Calculated properties

At the HSE06 level, the (100) surface plane of Sn1 Ti2 Zn1 (I4/mmm, tetragonal) (6.0-Å-thick slab) (remark: doubtful: it includes the strain energy of another functional's geometry) shows a surface energy γ of 1.55 J m⁻².